- ordered InSb0.75P0.25 [P-43m]: PBEsol formation enthalpy -0.07 eV/atom
- MnNi5Ga2 [I4/mmm]: r²SCAN formation enthalpy -0.26 eV/atom
- CuMoO4 [Cmcm]: r2SCAN+rVV10 formation enthalpy -1.63 eV/atom [experimental value: CuMoO4 (P-1): formation enthalpy = -226.6 kcal/mol]
- Mg3Pd4Sb [R-3m]: r²SCAN formation enthalpy -0.67 eV/atom
- Mg2CoH5 [P4/nmm]: r2SCAN+rVV10 formation enthalpy -0.31 eV/atom [experimental value: formation enthalpy = -215 kJ/mol, or -0.279 eV/atom]
- defect chalcopyrite CdIn2Te4 [I-4]: PBE formation enthalpy -0.38 eV/atom
- cubic LuH2: PBEsol formation enthalpy -0.75 eV/atom [experimental value: formation enthalpy = -49.5 kcal/mol (from dissociation pressures)]
- FeIrSi [Pnma]: r²SCAN formation enthalpy -0.44 eV/atom
- WNi3Ga2 [P4/mmm]: PET-OMat-S (machine-learned potential) formation enthalpy -0.21 eV/atom
- ScIn2Ga2N5 [R3m]: MACE-MPA-0 (machine-learned potential) formation enthalpy -0.44 eV/atom
- CrPa2O7 [R-3m]: r²SCAN formation enthalpy -3.13 eV/atom
- Li2NiSnO4 [I-4m2]: r2SCAN+U formation enthalpy -1.90 eV/atom
- Na2CdZnF6 [Fm-3m]: r²SCAN formation enthalpy -2.58 eV/atom
- Hf6AuIn [Pm-3]: r²SCAN formation enthalpy -0.22 eV/atom
- Hf3ScTi4P4 [I4mm]: r²SCAN formation enthalpy -1.22 eV/atom
- Tl2VF7 [Fd-3m]: r²SCAN formation enthalpy -2.56 eV/atom
- NiGa2S4 [P-3m1]: r2SCAN+rVV10 formation enthalpy -0.75 eV/atom
- Y2Ir3Al5 [Cmc21]: r²SCAN formation enthalpy -0.89 eV/atom
- Sc2CdIn [Fm-3m]: BEEF-vdW formation enthalpy -0.34 eV/atom
- RbUBr6 [R-3]: r2SCAN+rVV10 formation enthalpy -1.62 eV/atom
- LaCu2Sn2 [I4/mmm]: r²SCAN formation enthalpy -0.48 eV/atom
- ScAlGe [I4/mmm]: HSE06 (remark: doubtful: it includes the strain energy of another functional's geometry) formation enthalpy -0.64 eV/atom
- La2MgRuO6 [R-3]: r²SCAN formation enthalpy -2.87 eV/atom
- LaMgAl4 [F-43m]: MACE-MPA-0 (machine-learned potential) formation enthalpy -0.21 eV/atom